DFT results

löllingite (FeAs2), evaluated at temperature T = 600 K by r2SCAN meta-GGA => lattice thermal conductivity κ_L of an individual 100 nm crystallite along the a axis 12 W m-1 K-1, b-axis κ_ph within one 100 nm crystallite 12 W m-1 K-1, intragrain lattice thermal conductivity along c for a grain size of 100 nm 14 W m-1 K-1
CuGdO2 (R-3m), evaluated at temperature T = 600 K by r2SCAN meta-GGA => lattice thermal conductivity κ_L of an individual 100 nm crystallite along the a axis 4.2 W m-1 K-1, b-axis κ_ph within one 100 nm crystallite 4.2 W m-1 K-1, intragrain lattice thermal conductivity along c for a grain size of 100 nm 4.5 W m-1 K-1
suredaite (SnPbS3), evaluated at temperature T = 300 K by r²SCAN+rVV10 => lattice thermal conductivity κ_L of an individual 100 nm crystallite along the a axis 0.68 W m-1 K-1, b-axis κ_ph within one 100 nm crystallite 2.5 W m-1 K-1, intragrain lattice thermal conductivity along c for a grain size of 100 nm 0.70 W m-1 K-1
YAlWO6 (P-31c), at 600 K by r2SCAN meta-GGA => lattice thermal conductivity κ_L of an individual 100 nm crystallite along the a axis 3.0 W m-1 K-1, b-axis κ_ph within one 100 nm crystallite 3.0 W m-1 K-1, intragrain lattice thermal conductivity along c for a grain size of 100 nm 2.3 W m-1 K-1
Li2SiF6 (P321), evaluated at temperature T = 300 K by r2SCAN meta-GGA => lattice thermal conductivity κ_L of an individual 100 nm crystallite along the a axis 2.5 W m-1 K-1, b-axis κ_ph within one 100 nm crystallite 2.5 W m-1 K-1, intragrain lattice thermal conductivity along c for a grain size of 100 nm 2.4 W m-1 K-1
VYF5 (C2/c), evaluated at temperature T = 300 K by r²SCAN+U => lattice thermal conductivity κ_L of an individual 100 nm crystallite along the a axis 4.2 W m-1 K-1, b-axis κ_ph within one 100 nm crystallite 2.1 W m-1 K-1, intragrain lattice thermal conductivity along c for a grain size of 100 nm 2.7 W m-1 K-1
V4MnO12 (C2), evaluated at temperature T = 300 K by r²SCAN+U => b-axis κ_ph within one 100 nm crystallite 1.1 W m-1 K-1
SbAsTe3 (C2/m), evaluated at temperature T = 300 K by r²SCAN+rVV10 => lattice thermal conductivity κ_L of an individual 100 nm crystallite along the a axis 0.49 W m-1 K-1, b-axis κ_ph within one 100 nm crystallite 1.5 W m-1 K-1, intragrain lattice thermal conductivity along c for a grain size of 100 nm 0.87 W m-1 K-1
SrCaGaGeN (P21/m), at 600 K by r2SCAN meta-GGA => lattice thermal conductivity κ_L of an individual 100 nm crystallite along the a axis 1.4 W m-1 K-1, b-axis κ_ph within one 100 nm crystallite 2.0 W m-1 K-1, intragrain lattice thermal conductivity along c for a grain size of 100 nm 0.93 W m-1 K-1
YWN3 (R3c), at 300 K by r2SCAN meta-GGA => lattice thermal conductivity κ_L of an individual 100 nm crystallite along the a axis 5.5 W m-1 K-1, b-axis κ_ph within one 100 nm crystallite 5.5 W m-1 K-1, intragrain lattice thermal conductivity along c for a grain size of 100 nm 4.2 W m-1 K-1
MoPO4 (Cmcm), evaluated at temperature T = 300 K by r²SCAN+U => lattice thermal conductivity κ_L of an individual 100 nm crystallite along the a axis 16 W m-1 K-1, b-axis κ_ph within one 100 nm crystallite 8.4 W m-1 K-1, intragrain lattice thermal conductivity along c for a grain size of 100 nm 12 W m-1 K-1
BaCuPO4F (P212121), evaluated at temperature T = 300 K by r2SCAN meta-GGA => lattice thermal conductivity κ_L of an individual 100 nm crystallite along the a axis 1.2 W m-1 K-1, b-axis κ_ph within one 100 nm crystallite 1.6 W m-1 K-1, intragrain lattice thermal conductivity along c for a grain size of 100 nm 1.4 W m-1 K-1
BeCdO2 (I-42d), evaluated at temperature T = 600 K by r2SCAN meta-GGA => lattice thermal conductivity κ_L of an individual 100 nm crystallite along the a axis 3.3 W m-1 K-1, b-axis κ_ph within one 100 nm crystallite 3.3 W m-1 K-1, intragrain lattice thermal conductivity along c for a grain size of 100 nm 3.1 W m-1 K-1
orthorhombic TiGd2O5, evaluated at temperature T = 300 K by r2SCAN meta-GGA => lattice thermal conductivity κ_L of an individual 100 nm crystallite along the a axis 1.5 W m-1 K-1, b-axis κ_ph within one 100 nm crystallite 2.5 W m-1 K-1, intragrain lattice thermal conductivity along c for a grain size of 100 nm 1.5 W m-1 K-1
MgCaSrAs2 (Cmc21), evaluated at temperature T = 600 K by r²SCAN+rVV10 => lattice thermal conductivity κ_L of an individual 100 nm crystallite along the a axis 1.5 W m-1 K-1, b-axis κ_ph within one 100 nm crystallite 0.96 W m-1 K-1, intragrain lattice thermal conductivity along c for a grain size of 100 nm 1.1 W m-1 K-1
Nb3TiO6 (R-3), evaluated at temperature T = 300 K by r²SCAN+U => lattice thermal conductivity κ_L of an individual 100 nm crystallite along the a axis 5.5 W m-1 K-1, b-axis κ_ph within one 100 nm crystallite 5.5 W m-1 K-1, intragrain lattice thermal conductivity along c for a grain size of 100 nm 6.7 W m-1 K-1
MnCa2As2 (Ibam), evaluated at temperature T = 600 K by r2SCAN meta-GGA => lattice thermal conductivity κ_L of an individual 100 nm crystallite along the a axis 1.3 W m-1 K-1, b-axis κ_ph within one 100 nm crystallite 0.93 W m-1 K-1, intragrain lattice thermal conductivity along c for a grain size of 100 nm 1.7 W m-1 K-1
VHfO4 (C2/m), evaluated at temperature T = 600 K by r²SCAN+U => lattice thermal conductivity κ_L of an individual 100 nm crystallite along the a axis 2.6 W m-1 K-1, b-axis κ_ph within one 100 nm crystallite 3.9 W m-1 K-1, intragrain lattice thermal conductivity along c for a grain size of 100 nm 2.4 W m-1 K-1
Ca2NI (P63/mmc), evaluated at temperature T = 600 K by r2SCAN meta-GGA => lattice thermal conductivity κ_L of an individual 100 nm crystallite along the a axis 2.0 W m-1 K-1, b-axis κ_ph within one 100 nm crystallite 2.0 W m-1 K-1, intragrain lattice thermal conductivity along c for a grain size of 100 nm 0.96 W m-1 K-1
ZnCdSeS (P3m1), evaluated at temperature T = 300 K by r2SCAN meta-GGA => lattice thermal conductivity κ_L of an individual 100 nm crystallite along the a axis 3.0 W m-1 K-1, b-axis κ_ph within one 100 nm crystallite 3.0 W m-1 K-1, intragrain lattice thermal conductivity along c for a grain size of 100 nm 2.5 W m-1 K-1
Ba6Te3Se2S (C2/m), evaluated at temperature T = 600 K by r²SCAN+rVV10 => lattice thermal conductivity κ_L of an individual 100 nm crystallite along the a axis 1.5 W m-1 K-1, b-axis κ_ph within one 100 nm crystallite 1.5 W m-1 K-1, intragrain lattice thermal conductivity along c for a grain size of 100 nm 1.5 W m-1 K-1
Ba2BiInS5 (Cmc21), at 300 K by r²SCAN+rVV10 => lattice thermal conductivity κ_L of an individual 100 nm crystallite along the a axis 2.2 W m-1 K-1, b-axis κ_ph within one 100 nm crystallite 0.69 W m-1 K-1, intragrain lattice thermal conductivity along c for a grain size of 100 nm 0.83 W m-1 K-1
AgTmTe2 (P-421m), evaluated at temperature T = 300 K by r²SCAN+rVV10 => lattice thermal conductivity κ_L of an individual 100 nm crystallite along the a axis 0.98 W m-1 K-1, b-axis κ_ph within one 100 nm crystallite 0.98 W m-1 K-1, intragrain lattice thermal conductivity along c for a grain size of 100 nm 0.72 W m-1 K-1
KP4N7 (Pnma), evaluated at temperature T = 600 K by r2SCAN meta-GGA => lattice thermal conductivity κ_L of an individual 100 nm crystallite along the a axis 4.1 W m-1 K-1, b-axis κ_ph within one 100 nm crystallite 3.9 W m-1 K-1, intragrain lattice thermal conductivity along c for a grain size of 100 nm 4.6 W m-1 K-1
magnesite (MgCO3) (R-3c), at 600 K by r2SCAN meta-GGA => lattice thermal conductivity κ_L of an individual 100 nm crystallite along the a axis 7.3 W m-1 K-1, b-axis κ_ph within one 100 nm crystallite 7.3 W m-1 K-1, intragrain lattice thermal conductivity along c for a grain size of 100 nm 6.8 W m-1 K-1
UBa2K3S6 (C2/m), evaluated at temperature T = 600 K by r²SCAN+rVV10 => lattice thermal conductivity κ_L of an individual 100 nm crystallite along the a axis 0.84 W m-1 K-1, b-axis κ_ph within one 100 nm crystallite 0.76 W m-1 K-1, intragrain lattice thermal conductivity along c for a grain size of 100 nm 0.54 W m-1 K-1
RuLi2F6 (P42/mnm), evaluated at temperature T = 300 K by r2SCAN meta-GGA => lattice thermal conductivity κ_L of an individual 100 nm crystallite along the a axis 2.8 W m-1 K-1, b-axis κ_ph within one 100 nm crystallite 2.8 W m-1 K-1, intragrain lattice thermal conductivity along c for a grain size of 100 nm 2.2 W m-1 K-1
Sc2SeS2 (Immm), evaluated at temperature T = 600 K by r2SCAN meta-GGA => lattice thermal conductivity κ_L of an individual 100 nm crystallite along the a axis 3.9 W m-1 K-1, b-axis κ_ph within one 100 nm crystallite 3.2 W m-1 K-1, intragrain lattice thermal conductivity along c for a grain size of 100 nm 2.0 W m-1 K-1
FeI2 (C2/m), evaluated at temperature T = 300 K by r²SCAN+U+rVV10 => lattice thermal conductivity κ_L of an individual 100 nm crystallite along the a axis 2.1 W m-1 K-1, b-axis κ_ph within one 100 nm crystallite 1.9 W m-1 K-1, intragrain lattice thermal conductivity along c for a grain size of 100 nm 0.38 W m-1 K-1
Er(SeO3)F (P21/c), at 600 K by r2SCAN meta-GGA => lattice thermal conductivity κ_L of an individual 100 nm crystallite along the a axis 1.7 W m-1 K-1, b-axis κ_ph within one 100 nm crystallite 1.4 W m-1 K-1, intragrain lattice thermal conductivity along c for a grain size of 100 nm 1.3 W m-1 K-1
SrSO3 (P21/m), evaluated at temperature T = 600 K by r2SCAN meta-GGA => lattice thermal conductivity κ_L of an individual 100 nm crystallite along the a axis 1.4 W m-1 K-1, b-axis κ_ph within one 100 nm crystallite 1.2 W m-1 K-1, intragrain lattice thermal conductivity along c for a grain size of 100 nm 1.0 W m-1 K-1
RuZnLaSrO6 (Pc), evaluated at temperature T = 600 K by r2SCAN meta-GGA => lattice thermal conductivity κ_L of an individual 100 nm crystallite along the a axis 1.6 W m-1 K-1, b-axis κ_ph within one 100 nm crystallite 1.5 W m-1 K-1, intragrain lattice thermal conductivity along c for a grain size of 100 nm 1.7 W m-1 K-1